Simulation summary

monoclinic CaPdGa₂Si (space group C2, No. 5); HISS; unit-cell volume: 181.8 Å³; number of formula units Z: 2
trigonal Pt₂Pd (space group P3̄m1, No. 164); DFT (PBE); unit-cell volume (3 atoms): 46.40 Å³